Simulation summary

crystal; symmetry; method; result
monoclinic nickel cobalt oxide Ni2Co2O5; C2/m; r2SCAN+U; "conventional cell volume 358.2 Å³; number of formula units Z 4"
ScBiFe2O6; P4/mmm; PET-OMat-S (machine-learned potential); conventional cell volume (10 atoms) 116.8 Å³